Computed values

We ran rSCAN on 3C-silicon carbide (space group F-43m) and found that its unit-cell volume is 82.25 Å³ and its number of atoms in the cell is 8.
When CsRbGe2Cl6 (space group Pm) is calculated with DFT-PBEsol, the unit cell volume (10 atoms) is 316.8 Å³.
When MgMoO4·H2O (space group P-1) is calculated with DFT-PBE, the volume of the unit cell is 221.4 Å³ and the number of formula units Z is 2.
When CdHgTe2 (space group P3m1) is calculated with DFT-PBEsol, the volume of the unit cell is 138.4 Å³ and the number of formula units Z is 1.